DFT results

We ran HSE12s on Y3CoTe (space group P21/m) and found that its unit cell volume is 261.9 Å³ and its number of formula units Z is 2. When VSnSe4 (space group P-3m1) is calculated with PBE+D3(BJ), the volume of the conventional unit cell (Z = 1) is 134.3 Å³ and the volume per atom is 22.38 Å³. When triclinic C11H20N2O3 (space group P1, no. 1) is calculated with SevenNet-0+D3(BJ) (machine-learned potential), the volume of the conventional unit cell is 291.9 Å³, the number of formula units Z is 1 and the volume per atom is 8.107 Å³. When Ba(IO3)2·H2O (space group C2/c) is calculated with optB88-vdW, the unit cell volume is 713.3 Å³ and the number of formula units Z is 4.